formula & symmetry & case & method & remark & result \\
\hline
K3Rb3TeS2Se3 & R3, no. 146 & under uniaxial strain of +1.5% in the [1-100] direction & HSE06 & - & theoretical energy band gap 1.79 eV \\
NaHf2As3O12 & R-3c, no. 167 & H interstitial & r2SCAN with HSE06 band edges & - & ZPL (h⁺ capture at q = -1) 3.12 eV; reorganization energy for hole capture by the q = -1 defect 1.55 eV; avg. phonon energy (h⁺ capture at q = -1) 59 meV; HR factor S, lower limit (h⁺ capture, charge state -1) 26.3; classical nonradiative hole-trapping barrier (defect charge -1 before capture) 0.39 eV; luminescence peak if a centre of charge -1 captures a hole radiatively 1.57 eV \\
SO3 & P-421c & at 4 GPa & r2SCAN+D3(BJ) & - & CBM effective mass 0.73 m₀ \\
IrRuInBa3O9 & P6_3mc, no. 186 & - & r2SCAN and HSE06 & - & ν of the strongest IR band 567 1/cm; absolute infrared intensity of the most intense band 3319 km/mol; infrared intensity sum 14920 km/mol; highest LO frequency of the IR-active modes 776 1/cm \\
NbTaTi3 & C2/m, no. 12 & - & r²SCAN & - & unscreened plasma frequency 3.74 eV; v_F,rms 2.82 ×10⁵ m/s; figure of merit ρ_0λ 10.4 ×10⁻¹⁶ Ω m²; minimum unscreened plasma frequency 2.69 eV; maximum plasma frequency 4.29 eV; ρλ along the most favorable axis 7.89 ×10⁻¹⁶ Ω m² \\
PtRu & P4/mmm, no. 123 & - & PET-OMat-S (machine-learned potential) & without LO-TO splitting & maximum zone-center phonon frequency (no LO-TO splitting) 191 1/cm \\
HgTlCsSe2 & P2/c, no. 13 & - & r2SCAN+rVV10 & - & convex hull distance ΔE_hull 40 meV atom⁻¹; cohesive energy per atom 2.54 eV per atom; crystal density 6.85 g/cm^3; E_form (SOC) -0.677 eV per atom \\
VTe4 & P4/mcc, no. 124 & - & r²SCAN & - & mean atomic volume 28.9 Å³ per atom \\
Sr13Ba2 & P-1, no. 2 & - & r²SCAN & - & asymmetry parameter η of the Ba EFG tensor 0.50 \\
Fe7Ga & I4/mmm & - & r²SCAN & - & largest site-resolved magnetic moment 2.71 Bohr magnetons; spontaneous magnetization 2.19 T; magnitude of the spin polarization at the Fermi level 35 %; FM stabilisation energy against the most favourable competing order 81 meV per magnetic atom \\
Al3Ru4Si & P4/mmm, no. 123 & - & r²SCAN & - & EFG V_zz (Si) -0.64 ×10²¹ V/m²; asymmetry parameter η of the Si EFG tensor 0.00 \\
InAgPt2 & P4/mmm, no. 123 & - & r²SCAN & - & Pt 5d PDOS per atom integrated over occupied states 9.1; platinum 5d band centre (filled states only, Fermi level at zero) -2.90 eV; Ag 4d PDOS per atom integrated over occupied states 9.8; silver 4d band centre (filled states only, Fermi level at zero) -4.84 eV; In 5s PDOS per atom integrated over occupied states 1.2; indium 5s band centre (filled states only, Fermi level at zero) -6.30 eV \\